DFT-r2SCAN gives spinel TiGe$_2$N$_4$ a crystal density of 5.72 g/cm3, a formation energy with respect to competing phases of 224 meV/atom and a cohesive energy (E$_{coh}$) of 4.97 eV atom⁻¹. PET-OMat-S (machine-learned potential) gives WAs$_2$ in C2/m (+2% uniaxial strain along [010]) (remark: without LO-TO splitting) a highest Γ-point phonon frequency of 288 cm^-1.